Simulation summary

RaPtO3 in P63mc
functional: r2SCAN meta-GGA
ΔE_hull: 0.0 meV/atom
cohesive energy of the solid: 4.80 eV/atom
crystallographic density Dx: 9.50 g/cm^3
spin-orbit-corrected formation energy per atom: -1.685 eV/atom

tetragonal Er2Ba3O5F2 in I4/mmm
functional: r2SCAN meta-GGA
remark: 4f levels left out
ΔE_hull: 8 meV/atom
crystallographic density Dx: 6.76 g/cm^3

KV3Si2O9 in P63/mmc
functional: r2SCAN+U
ΔE_hull: 0.0 meV/atom
crystallographic density Dx: 3.43 g/cm^3

orthorhombic PbLi4O4 in Cmcm
functional: r2SCAN meta-GGA
ΔE_hull: 0.0 meV/atom
cohesive energy of the solid: 4.02 eV/atom
crystallographic density Dx: 5.08 g/cm^3
spin-orbit-corrected formation energy per atom: -1.721 eV/atom
observed: density 4.98 g/cm³ (orthorhombic)

tetragonal C4H12Cl2CoN20 in P4nc
functional: r2SCAN+rVV10
ΔE_hull: 201 meV/atom
cohesive energy of the solid: 4.26 eV/atom
crystallographic density Dx: 2.09 g/cm^3

TlPuWO6 in Imma
functional: r2SCAN+U
ΔE_hull: 144 meV/atom
crystallographic density Dx: 7.91 g/cm^3

C12H16Cl2CuN4O2 in P-1
functional: r2SCAN+rVV10
ΔE_hull: 253 meV/atom
cohesive energy of the solid: 4.58 eV/atom
crystallographic density Dx: 1.79 g/cm^3

monoclinic HfPu2Sr3As6 in C2/m
functional: r2SCAN+rVV10
ΔE_hull: 6 meV/atom
cohesive energy of the solid: 4.52 eV/atom
crystallographic density Dx: 7.17 g/cm^3
spin-orbit-corrected formation energy per atom: -1.342 eV/atom

tetragonal CrIn3F6 in P4/mnc
functional: r2SCAN+U
ΔE_hull: 78 meV/atom
crystallographic density Dx: 4.87 g/cm^3

Pb2CdUO8 in Cmmm
functional: r2SCAN meta-GGA
ΔE_hull: 40 meV/atom
cohesive energy of the solid: 4.68 eV/atom
crystallographic density Dx: 8.55 g/cm^3
spin-orbit-corrected formation energy per atom: -1.749 eV/atom

monoclinic Li2WO6Te in P2_1/c
functional: r2SCAN meta-GGA
ΔE_hull: 0.0 meV/atom
cohesive energy of the solid: 5.06 eV/atom
crystallographic density Dx: 5.73 g/cm^3
spin-orbit-corrected formation energy per atom: -2.002 eV/atom
observed: density 5.729 g/cm³ (calculated from unit cell)

rubicline (AlRbSi3O8)
functional: r2SCAN meta-GGA
ΔE_hull: 0.0 meV/atom
cohesive energy of the solid: 6.21 eV/atom
crystallographic density Dx: 2.87 g/cm^3
observed: AlRbSi3O8 (Rb-feldspar, C2/m): density 2.93 g/cm³ (from X-ray cell)